{"compound": "Mg2Ag6In", "space_group": "P4_2/mnm", "method": "DFT-PBEsol", "modulus of rigidity (G) [GPa]": 27, "E-modulus [GPa]": 74}
{"compound": "ScZrIn", "space_group": "P6_3/mmc", "system": "(0001) surface, top layer a half layer of Zr, then ScIn", "method": "DFT-r2SCAN", "sphere-integrated magnetisation of the outermost zirconium atoms [μB]": 0.90}
{"compound": "CaGa2O4", "space_group": "Pnma", "system": "(130) surface", "method": "DFT-PBEsol", "E_vac − E_VBM [eV]": 5.99}
{"compound": "Mg3ZnSe4", "space_group": "P-43m", "method": "DFT-HSE06", "high-frequency dielectric constant": 4.64, "refractive index": 2.16, "birefringence magnitude": 0.000, "sub-gap reflectivity R": 0.134, "αe [Å³ per formula unit]": 26.3}
{"compound": "VCoB3", "space_group": "Cmcm", "method": "DFT-r2SCAN", "vanadium electric field gradient (Vzz) [×10²¹ V/m²]": 1.14, "asymmetry parameter of the electric field gradient at V": 0.75, "V quadrupolar coupling magnitude [MHz]": 1.44, "position of the highest-frequency peak in the vanadium NQR spectrum [MHz]": 0.290, "cobalt electric field gradient (Vzz) [×10²¹ V/m²]": -1.21, "asymmetry parameter of the electric field gradient at Co": 0.44}
{"compound": "ZnPdP2O7", "space_group": "Imma", "method": "DFT-r2SCAN", "Zn 3d PDOS per atom integrated over occupied states": 9.9, "DOS-weighted average of E − E_VBM over occupied Zn 3d states [eV]": -6.24, "Pd 4d PDOS per atom integrated over occupied states": 8.6, "DOS-weighted average of E − E_VBM over occupied Pd 4d states [eV]": -3.02, "P 3p PDOS per atom integrated over occupied states": 1.0, "DOS-weighted average of E − E_VBM over occupied P 3p states [eV]": -7.55}
{"compound": "kalsilite-type KFeSiO4", "method": "DFT-HSE06", "calculated smallest direct band-gap energy Eg,dir [eV]": 4.62}
{"compound": "MgHg3S2Se2", "space_group": "Fmm2", "method": "DFT-r2SCAN", "lowest zone-center optical phonon frequency (negative if imaginary) [cm⁻¹]": 21.09, "directionally averaged lattice thermal conductivity κL at 300 K [W/m-K]": 0.506, "mean κ_lat of the monoisotopic crystal at T = 300 K [W/m-K]": 0.509}
{"compound": "Zr3Te(110) [I-4] deposited on Sr2NBr(10-14) [R-3m]", "method": "r2SCAN+rVV10", "shortest nearest-neighbor distance across the interface [Å]": 2.05, "interface dipole potential step ΔV [eV]": 2.16}
{"compound": "ScAgAuAl", "space_group": "F-43m", "method": "DFT-r2SCAN", "minimum silver–aluminum bond distance d_min [Å]": 2.83, "minimum scandium–silver bond distance d_min [Å]": 2.83, "minimum scandium–gold bond distance d_min [Å]": 2.83}
{"compound": "CaSc2O4", "space_group": "Pnma", "method": "DFT-HSE06", "calculated band gap [eV]": 5.22}
{"compound": "TiP2O6F2", "space_group": "P-3m1", "method": "DFT-HSE06", "calculated smallest direct band-gap energy Eg,dir [eV]": 4.08, "calculated SOC-corrected band gap [eV]": 4.08}
{"compound": "TcRu3", "space_group": "P6_3/mmc", "method": "DFT-r2SCAN", "average Bader volume of Tc [Å³]": 13.1, "average Bader volume of Ru [Å³]": 13.8}
{"compound": "skutterudite ThOs4As12", "method": "DFT-r2SCAN", "Th 6d PDOS per atom integrated over occupied states": 2.5, "Th 5f PDOS per atom integrated over occupied states": 0.7, "DOS-weighted average of E − E_VBM over occupied Th 5f states [eV]": -1.92, "Os 5d PDOS per atom integrated over occupied states": 7.1, "DOS-weighted average of E − E_VBM over occupied Os 5d states [eV]": -2.77, "As 4s PDOS per atom integrated over occupied states": 1.6}
{"compound": "Sc2Zr3Fe2", "space_group": "C2/m", "method": "DFT-r2SCAN", "per-axis rms displacement of Sc atoms from equilibrium at 298 K [Å]": 0.094, "per-axis rms displacement of Zr atoms from equilibrium at 298 K [Å]": 0.087, "per-axis rms displacement of Fe atoms from equilibrium at 298 K [Å]": 0.096}
{"compound": "CuRhSiS4", "space_group": "Imma", "system": "at 600 K", "method": "DFT-r2SCAN", "cubic anharmonicity of the forces at classical thermal amplitudes as a percentage of the harmonic term": 20, "% of heat-carrying phonon scattering from 4ph processes": 11, "tunnelling contribution as a percentage of thermal conductivity": 5}
{"compound": "Pt9Cu2Ag", "space_group": "P4/mmm", "method": "DFT-r2SCAN", "minimum platinum–copper bond distance d_min [Å]": 2.72, "nearest-neighbour Pt–Pt distance [Å]": 2.72, "minimum platinum–silver bond distance d_min [Å]": 2.76}
{"compound": "RaZnAsF", "space_group": "P4/nmm", "method": "DFT-r2SCAN", "average second-order on-site IFC of Ra atoms [N/m]": 91, "average second-order on-site IFC of Zn atoms [N/m]": 64, "average second-order on-site IFC of As atoms [N/m]": 95, "average second-order on-site IFC of F atoms [N/m]": 56}
{"compound": "Cs2CrBr2Cl2", "space_group": "Cmce", "method": "r2SCAN+U+rVV10", "Cl 3p PDOS per atom integrated over occupied states": 5.6, "DOS-weighted average of E − E_VBM over occupied Cl 3p states [eV]": -3.38}
{"compound": "NdAgPb", "space_group": "P6_3mc", "system": "holes", "method": "r2SCAN + SOC", "remark": "The undoped crystal's own electrons and holes change the coefficient by 10 μV/K or more up to 10²⁰ per cm³ at 300 K, up to 10²⁰ at 600 K and up to 10²⁰ at 900 K, and the second set's often at heavier doping and lower temperature too. Those values, of which some even have their sign reversed, hang on the overlap, and on giving electrons and holes the same relaxation time. r2SCAN can close a real gap. In the DFT code and without spin-orbit coupling, HSE06 gives these bands no gap", "S (600 K, doping 1e+18 cm⁻³) [μV/K]": -31, "S (600 K, doping 1e+19 cm⁻³) [μV/K]": -31, "S (600 K, doping 1e+20 cm⁻³) [μV/K]": -26, "S (600 K, doping 1e+21 cm⁻³) [μV/K]": 28}
{"compound": "amorphous SiO2/HfO2 with a mixed-oxide dipole layer (50% B, 50% C)", "method": "DFT-r2SCAN", "remark": "a learned potential made the glass", "Vth shift [V]": -0.397, "increase in total thickness (Δd) [Å]": 3.07, "formation energy E_f per cation (crystalline oxide reference) [eV]": 0.017}
{"compound": "Rb3Li2ZnF9", "space_group": "P-3m1", "method": "DFT-r2SCAN", "worst-axis ρ0λ [×10⁻¹⁶ Ω m²]": 129, "spin polarisation of the current [%]": -100}
{"compound": "SbO2At", "space_group": "Cmcm", "system": "+2% equibiaxial strain in (001), other strain components zero", "method": "HSE06+D3(BJ)", "calculated band gap [eV]": 0.00}
{"compound": "MoRh3Al2", "space_group": "P4/mmm", "method": "SevenNet-l3i5 (machine-learned potential)", "lowest zone-center optical phonon frequency (negative if imaginary) [cm⁻¹]": 87.62}